Computed values

When Zn23SnTe24 in P-4m2 is calculated with r²SCAN+rVV10, the magnetic moment is 0.00 μB/formula unit.
When nickel bromide (NiBr2) in R-3m is calculated with r²SCAN+rVV10 (remark: other calculations of this phase find no net moment), the magnetic moment is 2.00 μB/formula unit.
When Na6Ca(SO4)4 in C2 is calculated with r²SCAN+rVV10, the magnetic moment is 0.00 μB/formula unit.
We ran DFT (PBEsol) on HoFe2Sn2 in I4/mmm (remark: another spin order may be lower) and found that its magnetic moment is 8.39 μB/formula unit.